First-principles data

r2SCAN predicts that chalcopyrite CdSnAs₂ has a bulk modulus of 55 GPa.

r2SCAN gives YPt₂O₄ [I4₁/a] a width of hyperbolic range of 1.38 eV and a mean interband ε2 from 800 to 2500 nm of 2.7.

r2SCAN predicts that LaPt3B [P4mm] has a shear modulus of 63.3 GPa, a Young's modulus of 170 GPa, a Poisson ratio of 0.34, a density of 14.6 g/cm³, a hydrostatic bulk modulus of 176 GPa and a universal anisotropy index of 0.36.

r2SCAN predicts that Mo₂IrAl₉ [P312] has a phonon-limited resistivity at 300 K of 49.2 μΩ cm.

r2SCAN+rVV10 gives Na₂LiAsSe₄ [I4̄] an electron effective mass of 0.72 electron masses.

r2SCAN with HSE06 band edges gives V(O) in columbite-type SnO₂ (under the most favorable growth conditions for the defect) a formation energy with Fermi level at valence band top (charge +2) of -3.61 eV.

r2SCAN+rVV10 gives P21/c Ag2SiS3(001) on P21/c ZrO2(11-1) a work of separation of 0.441 J/m², a shortest distance across of 2.28 Å and an interface dipole of 0.560 eV.

r2SCAN+rVV10 predicts that KInSb [C2/m] has an energy above hull of 14 meV/atom, a cohesive energy of 2.61 eV/atom, a density of 4.29 g/cm³ and a formation energy with spin-orbit coupling of -0.489 eV/atom.

r2SCAN+rVV10 predicts that amorphous Zn42Sn31Ga22In5 oxide (remark: a learned potential made the glass) has a Cahill-Pohl minimum thermal conductivity at 300 K of 0.99 W/(m K), a Cahill-Pohl minimum thermal conductivity at high temperature of 1.1 W/(m K), a longitudinal speed of sound of 5.31 km/s and a transverse speed of sound of 2.66 km/s.

r2SCAN predicts that Sr₄AlSi₃ [Pmm2] has a shear modulus of 31.7 GPa, a Young's modulus of 76.1 GPa, a Poisson ratio of 0.20, a density of 3.29 g/cm³, a hydrostatic bulk modulus of 41.9 GPa and a universal anisotropy index of 0.17.

r2SCAN gives CsGd(NH₂)₄ [Cc] a mean field temperature of 5.7 K, a Curie Weiss temperature of -5.6 K, a magnon bandwidth of 0.43 meV and a fastest magnon speed of 0.19 km/s.

r2SCAN+rVV10 gives PtP₂ (110) (Pa3̄) deposited on Bi₂O₂Se (103) (I4/mmm) a work of separation of 1.30 J/m², a shortest distance across of 1.60 Å and an interface dipole of 0.784 eV.